Sc3PS2 (#164) | DFT-r2SCAN (remark: metallic, and in good metals electrons carry most of the heat) | bulk over shear modulus 1.57 | longitudinal sound speed 7.34 km/s | transverse sound speed 4.31 km/s | mean sound speed 4.78 km/s | Debye temperature 542 K | minimum lattice thermal conductivity 1.3 W/(m K)
CaMg2SnCl8 (#10) | r2SCAN+rVV10 | electron density of states mass 4.8 m_e | effective density of conduction states at 300 K 2.6e+20 per cm³ | distance to the next conduction band 0.12 eV | hole mass 1.2 m_e | hole density of states mass 2.3 m_e | effective density of valence states at 300 K 8.9e+19 per cm³
Cs2KNpO4 (#10) | DFT-HSE06 | computed band gap 2.92 eV
Zn2SnGeN4 (#82) | DFT-r2SCAN | mean Bader basin volume (Zn) 10.9 Å³ | mean Bader basin volume (Sn) 13.5 Å³ | mean Bader basin volume (Ge) 8.8 Å³ | mean Bader basin volume (N) 13.7 Å³
V3W3Al2 (Pmm2) | DFT-r2SCAN | formation energy -0.15 eV per atom
AgAl3 (#194) | DFT-r2SCAN | density of states within about 0.2 eV of the Fermi level 0.409 states/eV per atom
Er3CrS6 (#58), at 300 K | DFT-r2SCAN | lattice thermal conductivity 2.6 W/(m K) | isotopically pure lattice thermal conductivity 2.7 W/(m K) | lattice thermal conductivity in 100 nm grains 1.9 W/(m K) | lattice thermal diffusivity 1.4 mm²/s | isochoric heat capacity 1.94 MJ/(m³ K) | heat capacity weighted anharmonic linewidth percent of frequency 1.6
Cu5MnF12 (#12) | PBEsol+U | electronic permittivity 3.02 | ionic permittivity 4.03 | refractive index 1.74 | birefringence 0.133 | reflectance below the gap 0.073 | electronic polarisability 20.2 Å³ per formula unit
Cu3Ga3SiSe8 (#81) | DFT-r2SCAN | electron density of states mass 0.15 m_e | effective density of conduction states at 300 K 1.5e+18 per cm³ | distance to the next conduction band 0.73 eV | hole mass 1.0 m_e | hole density of states mass 2.3 m_e | effective density of valence states at 300 K 8.9e+19 per cm³
Cu2Cd3P10 (#160) | DFT-r2SCAN | energy above hull 1 meV/atom | cohesive energy 3.18 eV/atom | density 4.43 g/cm³
RbKCdO2 (#107), +3% biaxial strain in the (001) plane, other dimensions held | PBEsol+D3(BJ) | hole mass (harmonic mean over directions) 1.962 m_e | energy relative to the unstrained cell 7.401 meV/atom | mean in-plane stress, positive in tension 1.737 GPa
Fe6O7F5 (#5) | r2SCAN+U | energy above hull 48 meV/atom | density 4.58 g/cm³
Cr7Mn (#166) | DFT-r2SCAN | mean Bader basin volume (Cr) 13.2 Å³ | mean Bader basin volume (Mn) 13.5 Å³
(010) AgCuAl surface (#11), 6.6 Å film | vdW-DF-C09 (remark: doubtful) | work function 4.48 eV
C14H20MnN2O14 (#2) | r2SCAN+U+rVV10 | distance to the next valence band of its spin 0.04 eV | distance to the valence top of the other spin 1.32 eV
Sr6Fe5O15 (#1) | r2SCAN+U shifted to the HSE06 gap | computed onset above band gap 0.06 eV | onset of direct absorption at 10 per μm 2.93 eV | direct absorption at 589 nm 5.6 per μm | efficiency of an ideal solar cell 0.5 μm thick by direct absorption 22.5 %
K2AgCdBr6 (#14) | r2SCAN+rVV10 | mean Bader basin volume (K) 21.6 Å³ | mean Bader basin volume (Ag) 17.9 Å³ | mean Bader basin volume (Cd) 17.2 Å³ | mean Bader basin volume (Br) 37.0 Å³
Mg14CdZnO16 (#123), at 300 K | DFT-r2SCAN | median free path (heat carriers) 160 nm | median speed (heat carriers) 5.3 km/s | median lifetime (heat carriers) 37 ps
Pb3Zn2HgTe6 (#12), on the lattice of Pb3Sn2HgTe6 | MACE-MPA-0 (machine-learned potential) | lowest optical phonon at the zone centre (negative if imaginary) 16.77 cm⁻¹
La2O2Se (#164), valence-band holes | r2SCAN + SOC | Seebeck coefficient at 900 K (doping 1e+18 per cm³) 687 μV/K | Seebeck coefficient at 900 K (doping 1e+19 per cm³) 489 μV/K | Seebeck coefficient at 900 K (doping 1e+20 per cm³) 296 μV/K | Seebeck coefficient at 900 K (doping 1e+21 per cm³) 133 μV/K
RuSi (100) covered by Ca4P2O (001) | r2SCAN+rVV10 with HSE06 band edges | valence offset (film less substrate) -0.97 eV | conduction offset (film less substrate) 0.37 eV
Zr2WSi2 (#127) | PET-OMat-S (machine-learned potential) (remark: without LO-TO splitting) | highest zone-center phonon 435 cm⁻¹
Rb3CuSi4 (Pmmn) | DFT-r2SCAN | energy above hull 0.0 meV/atom | cohesive energy 3.23 eV/atom | density 2.91 g/cm³
SrMgI4 (#10) | r2SCAN+rVV10 | mean Bader basin volume (Sr) 20.0 Å³ | mean Bader basin volume (Mg) 6.8 Å³ | mean Bader basin volume (I) 52.3 Å³